* Mn₂FePt (I4̄m2, No. 119): r2SCAN site moments (Fe) 2.91 μB, site moments (Pt) 0.15 μB
* FeRhSbO₆ (P3̄1c, No. 163): r²SCAN+U site moments (Rh) 0.45 μB
* KScPuCl₆ (P3̄1c, No. 163): r²SCAN+U site moments (Sc) 0.16 μB, site moments (Pu) 5.34 μB
* Na₃PuI₆ (C2, No. 5): r²SCAN+U site moments (Pu) 4.93 μB
* Y₆RhSn₂ (P6̄2m, No. 189): r2SCAN site moments (Rh) 0.07 μB, site moments (Sn) -0.08 μB
* Fe2PdPt9 (P4/mmm): r2SCAN site moments (Fe) 3.54 μB, site moments (Pd) 0.09 μB
* Sc4MnRh5 (P4/mmm): r2SCAN site moments (Mn) 4.07 μB
* V2TeSe3 (P-6m2): r²SCAN+rVV10 site moments (Te) -0.08 μB